MACE-MPA-0 (machine-learned potential) run on cubic LiLuNiSn in F-43m, No. 216 finished: lowest zone-center optical phonon frequency (negative if imaginary) = 145.5 cm-1
r2SCAN run on amorphous Ni56Cu22B17Al5 (remark: a learned potential made the glass) finished: density ρ = 8.156 g/cm3, ⟨CN⟩ = 11.897, mean bond length = 2.417 Å, formation energy per atom (E_form) = -0.080 eV/atom
HSE06 run on orthorhombic CuScHfS4 in Imma, No. 74, zirconium at the scandium position (Zr(Sc)) (remark: further charges may be stable) finished: (+1/0) CTL above the VBM = 0.90 eV, (+1/0) CTL below the CBM = 0.00 eV
r2SCAN run on tetragonal Y2Rh3CuSi4 in P-4m2, No. 115 finished: Y 4d electron count per atom (filled states) = 2.1, occupied Y 4d band center relative to the Fermi level = -2.66 eV, Rh 4d electron count per atom (filled states) = 8.4, occupied Rh 4d band center relative to the Fermi level = -3.20 eV, Cu 3d electron count per atom (filled states) = 9.7, occupied Cu 3d band center relative to the Fermi level = -3.62 eV
r2SCAN+rVV10 shifted to the HSE06 gap run on orthorhombic Ag3At2Cl in Imm2, No. 44 finished: refractive index na at 589 nm = 2.79, index of refraction along b at a wavelength of 589 nm = 2.84, refractive index along the c axis at 589 nm = 2.67
r2SCAN+rVV10 run on half-Heusler TiNiSn, temperature: 300, grain: 1 finished: lattice thermal conductivity κL in the c direction at 300 K from the phonon BTE with the r2SCAN functional = 18.59 W/m·K; vs experiment: thermal conductivity 9 W/(m K) (half-Heusler, 298 K, approximate value, without excess Ni)
r2SCAN run on Ho2CoGe2 in C2/m finished: elastic constant C44 = 62.2 GPa, elastic constant C55 = 52.0 GPa, elastic constant C66 = 73.1 GPa, elastic constant C15 = -2.1 GPa, elastic constant C25 = 0.8 GPa, elastic constant C35 = 7.2 GPa
HSE06 run on hexagonal LaHCl2 in P63/mmc, No. 194 finished: computed lowest direct bandgap = 5.69 eV